Simulation summary

Task: estimate the r2SCAN+D3(BJ) result for C6H5FN2 (space group P-1).
Answer: lattice constant a 5.957 Å, lattice constant b 6.962 Å, lattice constant c 7.781 Å, density 1.471 g/cm³, mean distance to the nearest neighbour 1.124 Å and shortest distance from N to its first shell of neighbours 1.154 Å

Q: What does r²SCAN give for a (110)-oriented AlCuSSe surface (space group I212121) (top layer CuAlS2, then CuAlSe2, from the bulk band edges)?
A: The surface electron affinity is 3.65 eV.

Q: What does MACE-MPA-0 (machine-learned potential) give for Ge2HfTa2Zr (space group I4mm) (remark: without LO-TO splitting)?
A: The highest zone-center phonon frequency is 226 cm⁻¹.

Task: estimate the r2SCAN+U result for Ni12O15Rh2 (space group C2/m).
Answer: volume 9.6 Å³ per atom

Q: What does r²SCAN give for Bi2InO6Y (space group Pc)?
A: The shortest distance from In to its first shell of neighbours is 2.157 Å and the longest distance from In to its first shell of neighbours is 2.274 Å.

Task: estimate the r2SCAN shifted to the HSE06 gap result for BiNpO6Tl2 (space group Fm-3m).
Answer: refractive index at long wavelengths 2.56, electronic permittivity 6.57, refractive index at 589 nm 2.93, onset of direct absorption at 1 per μm 1.99 eV, theoretical onset above band gap 0.06 eV and onset of direct absorption at 10 per μm 2.10 eV

Task: estimate the rVV10 result for Nb2SSe3 (space group P3m1).
Answer: elastic constant C33 51.35 GPa, elastic constant C44 13.38 GPa and Poisson's ratio (Hill average) 0.261

Task: estimate the r2SCAN and HSE06 result for CuCd(AsO4)(OH) (space group Pnma).
Answer: strongest infrared line 3178 cm-1, strongest infrared line's intensity 2829 km/mol, total infrared intensity 7134 km/mol and highest polar longitudinal frequency 3243 cm-1

Q: What does HSE give for tundrite-(Ce) (C2Ce2Na2O12SiTi)?
A: The theoretical least direct gap is 3.17 eV.

Task: estimate the r²SCAN result for AuInS2 (space group R-3m).
Answer: electron mass (in the ab plane) 0.28 m_e and electron mass (along c) 0.16 m_e

Q: What does r²SCAN give for IrRh5Al8 (space group P2/m) (+1.5% biaxial strain in the (001) plane)?
A: The volume is 14.9 Å³ per atom.

Q: What does r²SCAN give for AgF6K2Pd (space group Fm-3m)?
A: The states at the Fermi level is 0.13 per eV per atom.

Task: estimate the MACE-MPA-0 (machine-learned potential) result for Ag2CoW (space group Cmcm).
Answer: lowest optical phonon at the zone centre (negative if imaginary) -77.30 cm⁻¹

Q: What does HSE give for an interstitial Zn atom (Zn_i) in quartz (O2Si) (space group P3221) (remark: further charges may be stable)?
A: The zero phonon line (hole capture at charge +1) is 4.57 eV, the relaxation energy (hole capture at charge +1) is 1.99 eV, the emission peak if radiative (hole capture at charge +1) is 2.58 eV and the emission width at 300 K (hole capture at charge +1) is 0.89 eV.

Task: estimate the BEEF-vdW result for Cr on the Ag site (CrAg) in AgAlS2 (space group P3m1) (site fraction 1/9) (remark: doubtful: it includes the strain energy of another functional's geometry).
Answer: substitution energy 0.47 eV

Q: What does r²SCAN give for CaO7P2Pd (space group Imma)?
A: The energy above hull is 0.0 meV/atom, the cohesive energy is 5.33 eV/atom and the density is 3.85 g/cm³.